First-principles data

1. HfO2 [Pca21], Mg on Hf's site next to interstitial H: r2SCAN (remark: the host may rearrange around Mg_Hf–H_i(+2); a lower state of Mg_Hf–H_i(+2) may be missing; the host may rearrange around Mg_Hf(+1)) E_b ((Mg(Hf)–Hᵢ)²⁺ formed from Mg(Hf)⁺ + Hᵢ⁺, positive = bound) 0.27 eV
2. Cs₂Rb₂ZnBi₂ [R-3m]: r2SCAN+SOC orientationally averaged effective hole mass (harmonic average) 1.376 m_e
3. ordered TiGa₀.₅Al₁.₅ [Cmmm]: r2SCAN real dielectric function ε_1(633 nm) 2.1, imaginary part of the dielectric function at 633 nm 23
4. Ag(O2)F2 [C2/m]: r2SCAN+rVV10 shifted to the HSE06 gap zero-frequency electronic refractive index 1.72, high-frequency dielectric constant 2.95, refractive index at 589 nm 1.83, static electronic birefringence 0.454, birefringence at 589 nm 0.653, threshold energy for direct absorption of 1 per micrometer 2.58 eV
5. VFe9Al2 [P4/mmm]: r2SCAN calculated band gap E_g 0.0 eV
6. AgRe₂O₈ [P-1]: r2SCAN+rVV10 monolayer EA 7.63 eV, monolayer total magnetic moment 1 μB per formula unit, monolayer thickness between outermost atomic centers 7.20 Å, interlayer spacing in the crystal 7.28 Å, min. interlayer contact length 2.98 Å
7. ordered Sb₀.₅P₀.₅As₂Ga₂ [R3m], at 2 GPa: r2SCAN mean density of states in a window of roughly ±0.2 eV centred on E_F 0.328 states/eV per atom
8. K₃Ag₂CdCl₉ [P-3m1]: r2SCAN+rVV10 reflectance at a wavelength of 450 nm 1 %, reflectance at a wavelength of 550 nm 1 %, reflectance at a wavelength of 633 nm 18 %, reflectance at a wavelength of 650 nm 29 %
9. Pb2FePuO8 [Cmmm]: r2SCAN+U mean atomic volume 13 Å³ per atom
10. ordered Hf₀.₅Zr₀.₅O₂ [I4₁/a], electrons: r2SCAN + spin-orbit coupling maximum S²σ/τ at 300 K for abs(S) ≥ 100 μV/K 5.1 ×10¹⁰ W/(m K² s)
11. Y₃Pt₂ [P4/mbm]: r2SCAN mean atomic volume 24 Å³ per atom
12. Pm-3m YB6(110) on P-3m1 CaMg2Sb2(0001): r2SCAN+rVV10 smallest cross-interface atomic separation 2.36 Å, interface dipole Δ 2.18 eV
13. FrPaBr₆ [R-3m]: r2SCAN+rVV10 shifted to the HSE06 gap refractive index at 589 nm (E ⊥ c) 1.91, refractive index along the c axis at 589 nm 1.90
14. NiS [P63/m]: r2SCAN C11 119 GPa, C12 55.4 GPa, C13 76.2 GPa, C33 155 GPa, C44 23.6 GPa
15. Y11Ge10 [I4/mmm], (103) surface: r2SCAN surface energy 1.2 J m-2
16. KAc2AlO5 [I4/mcm]: r2SCAN formation energy relative to the convex hull 43 meV/atom, cohesive energy 6.06 eV atom⁻¹, ρ 6.92 g cm⁻³, heat of formation with spin-orbit effects included -3.203 eV atom⁻¹